At the DFT (r2SCAN) level, HfNiPtGa (F-43m) shows a plasma frequency of 4.81 eV, a rms Fermi velocity of 4.85 ×10⁵ m/s and a resistivity times mean free path of 10.6 ×10⁻¹⁶ Ω m².
At the r2SCAN+rVV10 level, Rb2OsI2Br4 (Fmmm) shows a mean Bader basin volume (Rb) of 28.7 Å³, a mean Bader basin volume (Os) of 16.2 Å³, a mean Bader basin volume (I) of 43.5 Å³ and a mean Bader basin volume (Br) of 35.9 Å³.
At the r2SCAN with spin–orbit coupling level, Ta2OCl8 (C2/m) shows a valence spin splitting of 0.00 meV, a valence spin splitting coefficient α of 0.00 eV Å, a conduction spin splitting of 0.00 meV and a conduction spin splitting coefficient α of 0.00 eV Å.
At the DFT-PBEsol level, Al5P2Sb3 (I-4m2) shows a transverse speed of sound in a polycrystal of 3.034 km/s and an elastic Debye temperature of 342.3 K.
At the r2SCAN+U level, a random substitutional alloy of Mo0.75Sn0.25O2 (P42/mnm) shows a mixing energy of 13.3 meV/atom, an interaction parameter of 0.214 eV per shared site, a net spin moment of 0.50 μB/atom, a density of 6.31 g/cm³ and a volume above Vegard's law of 0.2 %.
At the r2SCAN+U level, Li2CaMnCl6 (R3) shows an electron mass (in the ab plane) of 10 m_e and an electron mass (along c) of 27 m_e.
At the DFT (r2SCAN) level, Pt9In2Sb (P4/mmm) shows a colour CIELAB (L*) of 84, a colour CIELAB (a*) of -1, a colour CIELAB (b*) of 5 and a colour CIELAB (C*) of 5.
At the r2SCAN+U level, paired Fe-on-V and V-on-Fe antisites in CaLaFeVO6 (Pc) (charge: 0) shows an energy to exchange two nearby atoms of 0.05 eV.